With r2SCAN+U, we obtain for BeV2O6 [I4/mmm] a conventional cell volume of 816.8 Å³, a number of formula units Z of 4 and a volume per atom of 22.69 Å³.